DFT results

## MoTeO6 [R-3], Mo self-interstitial (Mo_i), at the chemical potentials of the host's decomposition phases
r2SCAN with HSE06 band edges results
remark: further charges may be stable
energy of formation for net charge +5 with the electron chemical potential at the VBM: -8.96 eV